DFT results

1. inverse perovskite Sr3GeO (Pnma), germanium antisite on the oxygen site: r²SCAN+rVV10 with HSE06 band edges (remark: further charges may be stable) unpaired-spin count for q = +1 1, unpaired-spin count for q = -1 1, unpaired-spin count for q = -2 0.00
2. La2 O7 Si2 (C2/m), nitrogen substitutional on oxygen, 2c site (0, 0, 0.5): r²SCAN with HSE06 band edges unpaired-spin count for q = +1 2, unpaired-spin count for q = 0 1, unpaired-spin count for q = -1 0.00
3. O20 Sn9 Ti1 (C2/m), aluminum substitutional on tin, 2c site (0, 0, 0.5): r²SCAN with HSE06 band edges (remark: further charges may be stable) unpaired-spin count for q = 0 1, unpaired-spin count for q = -1 0.00
4. Cu2 S4 Sn1 Zn1 (Pmn21), copper antisite on the zinc site: r²SCAN with HSE06 band edges unpaired-spin count for q = 0 1, unpaired-spin count for q = -1 0.00
5. alpha-ZnP2O6, missing oxygen atom, 8f (0.15, 0.49, 0.46): r²SCAN with HSE06 band edges (remark: further charges may be stable) unpaired-spin count for q = +2 0.00, unpaired-spin count for q = 0 0.00, unpaired-spin count for q = -1 1, unpaired-spin count for q = -2 0.00
6. ordered Mg0.5Zn0.5O (R-3m), missing zinc atom: r²SCAN with HSE06 band edges unpaired-spin count for q = -1 1, unpaired-spin count for q = -2 0.00
7. C21H14BrClN2 (P-1), missing bromine atom: r²SCAN+rVV10 with HSE06 band edges (remark: further charges may be stable) unpaired-spin count for q = 0 1, unpaired-spin count for q = -1 0.00
8. Ga1 N3 Sr3 (P63/m), missing strontium atom: r²SCAN with HSE06 band edges (remark: further charges may be stable) unpaired-spin count for q = +3 1, unpaired-spin count for q = +2 0.00, unpaired-spin count for q = -1 1, unpaired-spin count for q = -2 0.00
9. Lu1 O6 Y3 (C2), native lutetium interstitial: r²SCAN with HSE06 band edges (remark: further charges may be stable) unpaired-spin count for q = +3 0.00, unpaired-spin count for q = +2 1, unpaired-spin count for q = 0 1
10. Ga1 N1, carbon substitutional on nitrogen: r²SCAN with HSE06 band edges unpaired-spin count for q = 0 1, unpaired-spin count for q = -1 0.00
11. B6P (R-3m), Si on P's site: r²SCAN with HSE06 band edges (remark: further charges may be stable) unpaired-spin count for q = 0 1, unpaired-spin count for q = -1 0.00
12. Mo2 N7 Sr5 (P-1), missing nitrogen atom, 2i site at (0.47, 0.35, 0.42): r²SCAN with HSE06 band edges (remark: further charges may be stable) unpaired-spin count for q = +1 0.00, unpaired-spin count for q = 0 1